compound	space group	functional	unit cell volume (4 atoms) [Å³]
orthorhombic Pt-Ni-Zn compound PtNiZn$_2$	Pmmm, no. 47	PET-OMat-S (machine-learned potential)	53.58